Sr2Rh3As4 in P4mm, No. 99 | DFT (r2SCAN) | convex hull distance ΔE_hull: 55 meV per atom | cohesive energy of the solid: 4.35 eV atom⁻¹ | DOS at the Fermi level: 0.45 per eV per atom | bare Sommerfeld coefficient: 9.45 mJ/(mol K²) | ρ: 7.11 g/cc